Calculated properties

[PBEsol] triclinic aluminum vanadate (AlVO₄) (space group No. 2): calculated density = 3.31 g cm⁻³
[r2SCAN] triclinic Cs₂Al₄O₇ (space group No. 2): calculated density = 3.91 g cm⁻³, E_coh per atom = 5.64 eV per atom
[r2SCAN] hexagonal Sc₂Zr₃Sn₃ (space group No. 193): calculated density = 6.60 g cm⁻³, E_coh per atom = 5.02 eV per atom, electronic DOS g(EF) = 0.44 per eV per atom
[PBE] hexagonal Fe₂NiBe₃ (space group No. 194): calculated density = 5.93 g cm⁻³, formation energy with respect to competing phases = 68 meV per atom, E_coh per atom = 4.52 eV per atom, electronic DOS g(EF) = 0.66 per eV per atom
[r2SCAN] tetragonal LiAgIn₂Te₄ (space group No. 121): calculated density = 5.30 g cm⁻³, formation energy with respect to competing phases = 8 meV per atom, E_coh per atom = 2.86 eV per atom
[r2SCAN+rVV10] trigonal Rb₃Lu₃Te₂S₄ (space group No. 164): calculated density = 5.62 g cm⁻³, formation energy with respect to competing phases = 42 meV per atom, E_coh per atom = 4.70 eV per atom
[r2SCAN] orthorhombic CaLaGe₃ (space group No. 63): calculated density = 5.43 g cm⁻³, formation energy with respect to competing phases = 28 meV per atom, E_coh per atom = 4.27 eV per atom, electronic DOS g(EF) = 0.50 per eV per atom
[r2SCAN+rVV10] hexagonal In₇Si₈O₁₆Se₇ (space group No. 174): calculated density = 3.96 g cm⁻³, formation energy with respect to competing phases = 33 meV per atom, E_coh per atom = 5.34 eV per atom
[PBE] tetragonal CuInBr₄ (space group No. 82): calculated density = 3.76 g cm⁻³, E_coh per atom = 2.54 eV per atom
[r2SCAN] GdIr (space group Pm-3m): calculated density = 14.12 g cm⁻³, E_coh per atom = 6.34 eV per atom, electronic DOS g(EF) = 0.22 per eV per atom
[r2SCAN+D4] trigonal AgScP₂S₆ (space group No. 163): calculated density = 3.16 g cm⁻³, formation energy with respect to competing phases = -38 meV per atom
[r2SCAN] beta-molybdenum disilicide (space group No. 181): calculated density = 6.33 g cm⁻³, formation energy with respect to competing phases = 30 meV per atom, E_coh per atom = 5.43 eV per atom; vs expt.: density = 6.29 g/cm³ (C40, hexagonal, X-ray)
[optB86b-vdW] triclinic PbGe₂Br₃Cl₃ (space group No. 1): calculated density = 4.40 g cm⁻³
[r2SCAN] monoclinic Sr₂CaUO₆ (space group No. 14): calculated density = 5.98 g cm⁻³, formation energy with respect to competing phases = -18 meV per atom, E_coh per atom = 6.21 eV per atom
[r2SCAN+rVV10] orthorhombic K₂Li₂Be₃F₁₀ (space group No. 43): calculated density = 2.35 g cm⁻³, E_coh per atom = 4.88 eV per atom
[r2SCAN] W4MnFeB4 (space group P4/m): calculated density = 13.98 g cm⁻³, formation energy with respect to competing phases = -5 meV per atom, E_coh per atom = 6.86 eV per atom, electronic DOS g(EF) = 0.24 per eV per atom
[r2SCAN] triclinic CuMgMn₄Ge₂O₁₂ (space group No. 1): calculated density = 5.41 g cm⁻³, formation energy with respect to competing phases = 49 meV per atom, electronic DOS g(EF) = 0.28 per eV per atom
[r2SCAN+rVV10] trigonal AgLuTe₂ (space group No. 164): calculated density = 8.14 g cm⁻³, formation energy with respect to competing phases = 9 meV per atom, E_coh per atom = 4.18 eV per atom; vs expt.: AgLuTe2 (trigonal, CuScS2 type, P3m1): density = 8.06 g/cm³ (X-ray)
[PBEsol] hcp Cd (space group P63/mmc): calculated density = 8.885 g cm⁻³, mean NN distance = 2.971 Å, unit-cell parameter a = 2.971 Å, length of lattice vector c = 5.496 Å, average of the 12 shortest interatomic distances from the Cd site = 3.105 Å; vs expt.: density = 8.65 g/cm³ (hexagonal, 298 K), a = 2.97, c = 5.61 Å (hexagonal)
[r2SCAN+rVV10] orthorhombic SeIBr₂ (space group No. 44): calculated density = 4.59 g cm⁻³, formation energy with respect to competing phases = 102 meV per atom, E_coh per atom = 1.78 eV per atom, electronic DOS g(EF) = 0.14 per eV per atom
[r2SCAN+U] orthorhombic Ca₂BiCrO₆ (space group No. 36): calculated density = 5.00 g cm⁻³, formation energy with respect to competing phases = -16 meV per atom
[r2SCAN+rVV10] rhombohedral manganese bismuth telluride (Bi₂MnTe₄) (space group No. 166): calculated density = 7.30 g cm⁻³, formation energy with respect to competing phases = 12 meV per atom, E_coh per atom = 2.99 eV per atom
[r2SCAN+U] Fe2VO4 (space group P21): calculated density = 4.89 g cm⁻³, formation energy with respect to competing phases = 60 meV per atom
[r2SCAN] orthorhombic WZrTi₂N₂ (space group No. 38): calculated density = 8.451 g cm⁻³, mean NN distance = 2.071 Å, unit-cell parameter a = 3.088 Å, length of lattice vector b = 6.943 Å, length of lattice vector c = 7.309 Å, average of the 3 shortest interatomic distances from the W site = 2.103 Å